First-principles data

VMn2Al in Fm-3m was studied in BLYP (remark: doubtful), where its total magnetic moment equals 2.08 μB per formula unit.
monoclinic CoNi3Ag2 in P2/m was studied in MS-B86bl (remark: another spin order may be lower), where its net magnetisation per formula unit equals 3.70 Bohr magnetons.
Within PBE, tetragonal EuCo2Ni2B4 in P-4 is found to have a net magnetisation per formula unit of 0.10 Bohr magnetons.
Within r2SCAN+rVV10, FeCo6 in C2/m is found to have a net magnetic moment of 14.30 μB per formula unit.
Within r2SCAN+rVV10, cubic Na3TaS4 in P-43n is found to have a total spin moment of 0.00 μB/formula unit.
hexagonal Cs3AgO in P63/mmc was studied in HSE06, where its net magnetic moment equals 0.00 μB/formula unit.
Within r2SCAN, tetragonal NaHfTi2Ta4Bi2 in P4/mmm is found to have a magnetic moment per formula unit of 0.00 μB.
Within WC, trigonal Mn2SSe in P3m1 (remark: not the ground state) is found to have a magnetic moment per formula unit of 9.80 μB.